First-principles data

crystal, symmetry, functional, result
AlNiTi6, "Pm-3, #200", DFT-LDA, unit cell volume 117.5 Å³; number of formula units Z 1
NbTaW4, "P-1, #2", DFT (PBEsol), cell volume 194.6 Å³; number of formula units Z 2
Hg4ZnS2Se3, Imm2, PET-OMat-S+D3(BJ) (machine-learned potential), cell volume 529.9 Å³; number of formula units Z 2
O6RuScSr2, "P4/mmm, #123", SevenNet-0 (machine-learned potential), unit cell volume 131.8 Å³; number of atoms in the cell 10
Ag4CaPd2, "I4/mmm, #139", DFT (r2SCAN), conventional cell volume 258.9 Å³; number of formula units Z 2; volume per atom 18.49 Å³
HgMg3, "P6_3/mmc, #194", PET-MAD-S 1.6 (machine-learned potential), unit-cell volume 164.8 Å³; number of formula units Z 2
S2Zr, "P-3m1, #164", DFT-LDA, volume of the unit cell 63.21 Å³; number of formula units Z 1
V3P6O20, C2221, r2SCAN+U, volume of the conventional unit cell 1634 Å³; number of formula units Z 4
Sn, Pm-3m, DFT (r2SCAN), cell volume (1 atom) 28.57 Å³
Rh3AsP, I212121, hybrid DFT (HSE06), unit cell volume (Z = 4) 286.4 Å³; volume per atom 14.32 Å³
AlBi2O6Ru, "I4/m, #87", DFT (PBE), unit-cell volume 235.4 Å³; number of atoms in the cell 20; volume per atom 11.77 Å³
Co3NiAl4, Im-3m, DFT (PBEsol), unit cell volume 182.3 Å³; number of formula units Z 2